First-principles data

- LiAg$_2$BiNiO$_5$ in C2/m, #12: r2SCAN+U theoretical density 7.05 g/cc, decomposition energy (negative if stable) 5 meV per atom
- Ge2Si3 in R3m, +1% biaxial strain in the (0001) plane: GGA-PBEsol harmonic mean of the directional hole effective masses 0.146 m_e, strain energy 2.583 meV per atom, mean in-plane stress σ$_∥$ (positive = tensile) 1.966 GPa
- Na2SiO3 in Cmc21: r2SCANh magnetic moment per atom 0.0 Bohr magnetons per atom
- Cs2LiYF6 in Fm-3m: r²SCAN theoretical density 4.64 g/cc, decomposition energy (negative if stable) 31 meV per atom, atomization energy per atom 4.82 eV/atom
- B$_3$N$_2$P in I$\bar{4}$m2, #119, -1% biaxial strain in the (100) plane: GFN1-xTB (tight binding) volume per atom 8 Å^3/atom
- 2H-SiC, -2.25% biaxial strain in the (10-10) plane: GFN1-xTB (tight binding) strain energy 17.04 meV per atom, mean in-plane stress σ$_∥$ (positive = tensile) -10.99 GPa
- NiAl$_2$ in P$\bar{3}$m1, #164: GGA-PBEsol electronic density of states near the Fermi level (within about 0.2 eV) 0.382 states/eV per atom, average v$_F$ 6.331 10⁵ m/s, intraband plasma frequency ω$_p$ (isotropic average) 6.277 eV, ħω_p,ab 6.221 eV, bare c-axis plasma frequency ω$_p$,c 6.388 eV, bulk resistivity × MFP, directional mean 9.765 10⁻¹⁶ Ω m²
- rock-salt CaS in Fm-3m: GGA-PBE bulk elastic modulus 57 GPa [experiment: bulk modulus 56.7 GPa (298 K, isothermal)]